{"compound": "Ni2Ir", "space_group": "I4/mmm", "method": "r2SCAN meta-GGA", "E_hull [meV per atom]": 73, "cohesive energy [eV atom⁻¹]": 5.42, "density of states at the Fermi energy [per eV per atom]": 1.01, "unenhanced Sommerfeld coefficient γ [mJ/(mol K²)]": 7.17, "ρ [g/cm3]": 14.24, "ΔEf with SOC [eV atom⁻¹]": 0.050}